formula	space group	theory	remark	energy of mixing from RbCl and RbF in the Fm-3m structure [meV/atom]
Cl1 F1 Rb2	#123	GGA-PBE	doubtful: the cell and its end members may not have kept one structure	85.85